Crystal, Symmetry, Functional, Result
ordered MgS0.5Te0.5, No. 122, r²SCAN, unit-cell volume 441.3 Å³; number of atoms in the cell 16
Mg1 Pb2 S2 Sn1 Te2, No. 10, HSE, unit-cell volume 225.5 Å³; number of atoms in the cell 8
Ir1 Li1 S2, No. 164, PET-OMAD-S (machine-learned potential), unit-cell volume 62.28 Å³; number of formula units Z 1
Ba3 Fe2 Ge4 O14, No. 5, r²SCAN+U, unit-cell volume 666.5 Å³; number of atoms in the cell 46
P1 Sn2 Zr6, No. 189, r²SCAN, unit-cell volume (Z = 1) 193.2 Å³
Cu1 Ge2 Li1 Y2, No. 187, r²SCAN, unit-cell volume (6 atoms) 116.6 Å³
LiGaSe2, Ama2, PET-OMat-S+D3(BJ) (machine-learned potential), unit-cell volume 726.6 Å³; number of atoms in the cell 32; volume per atom 22.71 Å³
BaB2ZrO6, R-3, PET-MAD-S 1.6 (machine-learned potential), unit-cell volume (hexagonal axes) 393.9 Å³; number of formula units Z 3
ordered AlP0.5As0.5, No. 123, GGA-PBEsol, unit-cell volume (4 atoms) 68.14 Å³
Ca1 Ga2 Ge1 Pd1, No. 107, optB88-vdW, unit-cell volume 202.1 Å³; number of formula units Z 2; volume per atom 20.21 Å³
Si4 Ta1 Ti1, No. 38, GGA-PBEsol, unit-cell volume 171.2 Å³; number of formula units Z 2
Nb1 S3 Sn1, No. 2, r²SCAN+rVV10, unit-cell volume (Z = 8) 893.2 Å³